LuNi5 [P6/mmm, No. 191]
functional: MACE-MPA-0 (machine-learned potential)
cell volume V: 79.67 Å³
number of atoms in the cell: 6

CaBr4 [P-1, No. 2]
functional: optB88-vdW
cell volume V (Z = 2): 312.3 Å³

CdZn3Te4 [P3m1, No. 156]
functional: r²SCAN
cell volume V: 241.4 Å³
number of formula units Z: 1

RuCuAl2 [P4/mmm, No. 123]
functional: PET-OMat-S (machine-learned potential)
cell volume V: 53.68 Å³
number of atoms in the cell: 4
volume per atom: 13.42 Å³

CuZn6O7 [R3m, No. 160]
functional: LDA
cell volume V (hexagonal axes): 479.2 Å³
number of atoms in the cell: 42
volume per atom: 11.41 Å³

Zr2Zn2Sn [P-31m, No. 162]
functional: r²SCAN
cell volume V (Z = 6): 571.2 Å³
volume per atom: 19.04 Å³

Nb2Fe [Cmmm]
functional: r²SCAN
cell volume V: 190.1 Å³
number of atoms in the cell: 12

Ti3Ir2NiGa2Al [Amm2, No. 38]
functional: SevenNet-0 (machine-learned potential)
cell volume V: 266.7 Å³
number of formula units Z: 2

Sr2MgCdAl8 [Immm, No. 71]
functional: BEEF-vdW
cell volume V: 544.0 Å³
number of formula units Z: 2
volume per atom: 22.67 Å³

Ag5Te3 [I4/mcm]
functional: r2SCAN+rVV10
cell volume V (Z = 4): 779.5 Å³

TiNb3Co4Si4 [Pm, No. 6]
functional: r²SCAN
cell volume V (Z = 1): 178.5 Å³

AuSn2In [I4/mmm]
functional: PET-OMAD-S (machine-learned potential)
remark: doubtful: it relaxed to a cell whose proportions differ from the given one's by over 8%
cell volume V: 186.8 Å³
number of formula units Z: 2